Crystal	Space group	Functional	Remark	max-to-min anisotropy ratio of the phonon thermal conductivity at 300 K from r²SCAN BTE calculations	Smallest principal value of the lattice thermal conductivity tensor at 300 K from the Boltzmann transport equation with r²SCAN [W/mK]	Average lattice thermal conductivity at 300 K (r2SCAN+rVV10) [W/mK]
Sr2MnAs2	Ibam	Boltzmann equation in r2SCAN+rVV10	without scattering by spins	1.67	2.24	2.83